formula & space group & method & result \\
\hline
L12 AlFe$_3$ & Pm$\bar{3}$m & PBEsol & cell volume (4 atoms) 46.61 Å³; volume per atom 11.65 Å³ \\
Hf3TaN & Pm-3m & HSE06 & unit cell volume (5 atoms) 88.22 Å³ \\
intermetallic Nb$_4$Mo$_3$Ru & Pmmm & r²SCAN & unit cell volume (Z = 1) 131.7 Å³; volume per atom 16.46 Å³ \\
Cr3PdP4 & Pm & r²SCAN & cell volume (8 atoms) 112.0 Å³; volume per atom 14.00 Å³ \\
silver vanadium chloride (AgVCl$_5$) & P$\bar{1}$ & r²SCAN & unit cell volume 335.9 Å³; number of formula units Z 2; volume per atom 23.99 Å³ \\
2H-YCuO$_2$ & P6$_3$/mmc & r²SCAN+U & cell volume V (Z = 2) 122.8 Å³ \\
francium americium telluride (FrAmTe$_2$) & R$\bar{3}$m & r²SCAN+rVV10 & volume of the unit cell (hexagonal axes, 12 atoms) 501.8 Å³ \\
intermetallic CoSn$_2$ & Fm$\bar{3}$m & SevenNet-0 (machine-learned potential) & conventional cell volume (Z = 4) 242.5 Å³; volume per atom 20.21 Å³ \\
BaBi2O6 & P-31m & LDA & volume of the conventional unit cell 151.9 Å³; number of formula units Z 1 \\
CoMoCu & P4/nmm & EAM (force field) & unit cell volume 80.69 Å³; number of formula units Z 2 \\
rubidium calcium vanadium iodide (RbCaVI$_6$) & P312 & PET-OMat-S (machine-learned potential) & unit-cell volume (Z = 1) 422.8 Å³; volume per atom 46.97 Å³ \\
K$_2$HgGeSe$_4$ & I$\bar{4}$2m & r²SCAN+rVV10 & volume of the unit cell (Z = 2) 433.1 Å³ \\
CaMgZn$_2$Bi$_2$N$_6$ & P1 & PET-OMAD-S (machine-learned potential) & volume of the unit cell (Z = 1) 178.0 Å³ \\
Cd$_2$YAsO$_6$ & R3 & MACE-MPA-0 (machine-learned potential) & volume of the unit cell (hexagonal axes, Z = 3) 379.5 Å³ \\
beta-MgMoO4 & C2/m & r²SCAN & unit-cell volume (48 atoms) 642.2 Å³ \\
ordered Zr$_{0.5}$Ti$_{0.5}$Fe$_2$ & F$\bar{4}$3m & SevenNet-0 (machine-learned potential) & volume of the unit cell 331.8 Å³; number of atoms in the cell 24 \\